First-principles data

compound; space group; method; result
La2MgPt2Al3; #8; DFT-r2SCAN; "mean Bader charge (La) 1.39 e; mean Bader charge (Mg) 1.33 e; mean Bader charge (Pt) -3.61 e; mean Bader charge (Al) 1.04 e"
Tl2Sc2US6; #12; r2SCAN+rVV10; "mean Bader charge (Tl) 0.65 e; mean Bader charge (Sc) 1.87 e; mean Bader charge (U) 2.11 e; mean Bader charge (S) -1.19 e"
Cs3Sr2SnBr9; #164; r2SCAN+rVV10; "mean Bader charge (Cs) 0.89 e; mean Bader charge (Sr) 1.56 e; mean Bader charge (Sn) 1.23 e; mean Bader charge (Br) -0.78 e"
Y2RuAg; #225; DFT-r2SCAN; "mean Bader charge (Y) 1.55 e; mean Bader charge (Ru) -1.93 e; mean Bader charge (Ag) -1.17 e"
Mg2Pd3Zn3; #47; DFT-r2SCAN; "mean Bader charge (Mg) 1.60 e; mean Bader charge (Pd) -1.05 e; mean Bader charge (Zn) -0.02 e"
Li2Be2O3; #15; DFT-r2SCAN; "mean Bader charge (Li) 0.89 e; mean Bader charge (Be) 1.75 e; mean Bader charge (O) -1.76 e"
Y2Cu3ZnAl4; P-4m2; DFT-r2SCAN; "mean Bader charge (Y) 1.67 e; mean Bader charge (Cu) -2.10 e; mean Bader charge (Zn) -1.19 e; mean Bader charge (Al) 1.04 e"
ScCu2Ga2; Immm; DFT-r2SCAN; "mean Bader charge (Sc) 1.51 e; mean Bader charge (Cu) -0.28 e; mean Bader charge (Ga) -0.48 e"
Eu11Cd6Sb12; #12; r2SCAN+rVV10; "mean Bader charge (Eu) 1.31 e; mean Bader charge (Cd) 0.09 e; mean Bader charge (Sb) -1.24 e"
LaY6Ni3; #36; DFT-r2SCAN; "mean Bader charge (La) 0.54 e; mean Bader charge (Y) 1.13 e; mean Bader charge (Ni) -2.45 e"
CrNiRh2; #139; DFT-r2SCAN; "mean Bader charge (Cr) 0.97 e; mean Bader charge (Ni) 0.04 e; mean Bader charge (Rh) -0.50 e"
V (vanadium); #223; DFT-r2SCAN; mean Bader charge (V) 0.00 e
LaSc5Ag4; P4/mmm; DFT-r2SCAN; "mean Bader charge (La) -0.21 e; mean Bader charge (Sc) 1.36 e; mean Bader charge (Ag) -1.65 e"
Rh2NbGe; #139; DFT-r2SCAN; "mean Bader charge (Rh) -0.59 e; mean Bader charge (Nb) 1.35 e; mean Bader charge (Ge) -0.17 e"
C12H14O16Zn3; P-1; r2SCAN+rVV10; "mean Bader charge (Zn) 1.39 e; mean Bader charge (H) 0.33 e; mean Bader charge (C) 0.92 e; mean Bader charge (O) -1.24 e"
RbSrGaF6; #149; DFT-r2SCAN; "mean Bader charge (Rb) 0.93 e; mean Bader charge (Sr) 1.72 e; mean Bader charge (Ga) 2.19 e; mean Bader charge (F) -0.81 e"
LaRuAl; #62; DFT-r2SCAN; "mean Bader charge (La) 1.22 e; mean Bader charge (Ru) -2.30 e; mean Bader charge (Al) 1.07 e"
Sr2MgZn3Sn4; P-4m2; DFT-r2SCAN; "mean Bader charge (Sr) 1.41 e; mean Bader charge (Mg) 1.50 e; mean Bader charge (Zn) -0.15 e; mean Bader charge (Sn) -0.97 e"
YFe2Co9; P4/mbm; DFT-r2SCAN; "mean Bader charge (Y) 1.70 e; mean Bader charge (Fe) 0.31 e; mean Bader charge (Co) -0.26 e"
Ti4Mo2C3As3; #15; DFT-r2SCAN; "mean Bader charge (Ti) 1.59 e; mean Bader charge (Mo) 1.11 e; mean Bader charge (C) -1.80 e; mean Bader charge (As) -1.06 e"
Pd3Pt3In; P63/m; DFT-r2SCAN; "mean Bader charge (Pd) 0.01 e; mean Bader charge (Pt) -0.37 e; mean Bader charge (In) 1.07 e"
KCu2IBrCl; P21/m; r2SCAN+rVV10; "mean Bader charge (K) 0.86 e; mean Bader charge (Cu) 0.43 e; mean Bader charge (I) -0.36 e; mean Bader charge (Br) -0.64 e; mean Bader charge (Cl) -0.72 e"
Zr3V3N; #227; DFT-r2SCAN; "mean Bader charge (Zr) 1.14 e; mean Bader charge (V) -0.50 e; mean Bader charge (N) -1.93 e"
Ir3Te2Se6; #148; DFT-r2SCAN; "mean Bader charge (Ir) 0.00 e; mean Bader charge (Te) 0.36 e; mean Bader charge (Se) -0.12 e"